wurtzite cadmium monosulfide (space group No. 186) / HSE / unit cell volume (Z = 2) 102.0 Å³
In6P3SbAs2 (space group No. 157) / r2SCAN+rVV10 / cell volume V 332.9 Å³ / number of atoms in the cell 12 / volume per atom 27.74 Å³
LuMoSi (space group Pnma) / r²SCAN / unit cell volume 215.9 Å³ / number of atoms in the cell 12
RbCsH2Po2 (space group No. 38) / GGA-PBEsol / conventional cell volume 410.0 Å³ / number of formula units Z 2
SnSi3 (space group No. 156) / DFT-LDA / cell volume 90.22 Å³ / number of atoms in the cell 4
In2BiSe (space group R-3m) / GGA-PBEsol / unit-cell volume (hexagonal axes) 325.0 Å³ / number of formula units Z 3 / volume per atom 27.08 Å³
InCuClBr (space group No. 38) / rev-vdW-DF2 / volume of the unit cell (Z = 2) 200.1 Å³
AlCuSi2P4 (space group No. 121) / HSE / unit-cell volume (Z = 2) 295.8 Å³ / volume per atom 18.49 Å³
Al2PAs (space group No. 160) / GGA-PBE / unit cell volume (hexagonal axes) 266.6 Å³ / number of atoms in the cell 12
Na2N2F (space group No. 12) / r²SCAN / volume of the unit cell (10 atoms) 124.1 Å³ / volume per atom 12.41 Å³
SrNi2Ge2 (space group I4/mmm) / GGA-PBE / cell volume V 182.5 Å³ / number of atoms in the cell 10 / volume per atom 18.25 Å³
AsO2 (arsenic dioxide) (space group No. 62) / r2SCAN+rVV10 / volume of the conventional unit cell 321.4 Å³ / number of formula units Z 8 / volume per atom 13.39 Å³
Zr3Si (space group No. 86) / GGA-PBEsol / volume of the unit cell 639.4 Å³ / number of atoms in the cell 32
PtSe2 (space group R-3m) / r²SCAN / unit-cell volume (hexagonal axes, 9 atoms) 215.6 Å³
CoV2O6 (cobalt(II) metavanadate) (space group No. 38) / r2SCAN+U / unit cell volume (Z = 2) 266.9 Å³ / volume per atom 14.83 Å³
Rh3SbTe5 (space group No. 62) / r2SCAN+rVV10 / cell volume (36 atoms) 854.3 Å³ / volume per atom 23.73 Å³
B2 RhGa (space group Pm-3m) / r²SCAN / conventional cell volume 27.08 Å³ / number of formula units Z 1
NbMoS3Se (space group P3m1) / SCAN+rVV10 / unit cell volume 115.9 Å³ / number of formula units Z 1 / volume per atom 19.31 Å³
Be16Mg7N15 (space group No. 12) / r²SCAN / volume of the unit cell 1152 Å³ / number of formula units Z 4
InAgKCsCl6 (space group No. 129) / GGA-PBEsol / conventional cell volume 549.0 Å³ / number of atoms in the cell 20 / volume per atom 27.45 Å³
Mn2PtCo (space group No. 119) / PET-OMat-S (machine-learned potential) / unit-cell volume (8 atoms) 103.3 Å³
rutile SnO2 (space group P42/mnm) / GGA-PBEsol / volume of the unit cell (Z = 2) 73.28 Å³
ZnK3H5 (space group No. 140) / r²SCAN / unit-cell volume 619.6 Å³ / number of atoms in the cell 36
LiBeSb (space group P63mc) / r²SCAN / conventional cell volume (6 atoms) 101.8 Å³
face-centered cubic copper / EAM (force field) / cell volume V (4 atoms) 47.24 Å³
Ga5IrSc (space group No. 123) / r²SCAN / unit cell volume 118.8 Å³ / number of formula units Z 1 / volume per atom 16.98 Å³
NiMnCrNbTi (space group No. 8) / r²SCAN / unit-cell volume (Z = 10) 710.0 Å³
MnFe3BTe2Cl2 (space group P3m1) / r²SCAN / cell volume V (9 atoms) 184.1 Å³
NbNaN2 (space group No. 166) / HSE / cell volume (hexagonal axes) 141.8 Å³ / number of formula units Z 3 / volume per atom 11.82 Å³
GaF3 (space group R-3c) / optB86b-vdW / cell volume V (hexagonal axes, 24 atoms) 276.2 Å³
Pb2Pt (space group No. 140) / MACE-MPA-0 (machine-learned potential) / unit-cell volume (Z = 4) 293.6 Å³ / volume per atom 24.47 Å³
ZrBa2GeO6 (space group No. 123) / rigid-ion Morse (force field) / cell volume V (10 atoms) 134.7 Å³